Calculated properties

| formula | space group | theory | remark | result |
|---|---|---|---|---|
| Ag2CdGeSe2Te2 | C2 | HISS | - | unit cell volume 464.2 Å³; number of atoms in the cell 16 |
| NiAuSn | I4/mmm, #139 | r2SCAN+rVV10 | - | unit cell volume (Z = 4) 204.1 Å³ |
| ScIrS3 | P2/c, #13 | r2SCAN+rVV10 | - | volume of the unit cell 352.6 Å³; number of atoms in the cell 20 |
| La2RuAg | Fm-3m | r2SCAN meta-GGA | - | cell volume V 394.4 Å³; number of atoms in the cell 16; volume per atom 24.65 Å³ |
| Co6PdGe4 | P3m1, #156 | HSE12 | doubtful | unit cell volume 152.5 Å³; number of formula units Z 1 |
| Ac3Pt7Cu2 | R-3m, #166 | r2SCAN meta-GGA | - | unit cell volume (hexagonal axes, Z = 3) 701.6 Å³ |
| NaCdF3 | Pm-3m | PET-MAD-S 1.6+D3(BJ) (machine-learned potential) | - | conventional cell volume (5 atoms) 81.15 Å³ |
| InSn2Se4 | I-42d, #122 | r2SCAN+rVV10 | - | volume of the unit cell (28 atoms) 783.2 Å³ |